DFT results

compound  space group  method  result
IrY₆O₁₂  R3̄, No. 148  r²SCAN  free path beyond which half of the heat is carried at 300 K by the Boltzmann equation in r2SCAN 45.7 nm; share of the heat-carrying phonons' scattering that is by four-phonon collisions at 300 K by the Boltzmann equation in r2SCAN 6.8 %; ratio of the lattice thermal conductivity to the linear expansion at 300 K in r2SCAN 0.68 MW/m
HfMgN₂  I4₁/amd, No. 141  r²SCAN  free path beyond which half of the heat is carried at 300 K by the Boltzmann equation in r2SCAN 248.5 nm; share of the heat-carrying phonons' scattering that is by four-phonon collisions in r2SCAN at 300 K 11.38 %
Ga₁₂BaO₁₉  P6₃mc, No. 186  r²SCAN  free path beyond which half of the heat is carried at 300 K by the Boltzmann equation in r2SCAN 19.7 nm; share of the heat-carrying phonons' scattering that is by four-phonon collisions at 300 K by the Boltzmann equation in r2SCAN 5.3 %
IrMnBr₆  C2/m, No. 12  r²SCAN+rVV10  free path beyond which half of the heat is carried at 300 K by the Boltzmann equation in r2SCAN 30.6 nm; share of the heat-carrying phonons' scattering that is by four-phonon collisions at 300 K by the Boltzmann equation in r2SCAN 18.0 %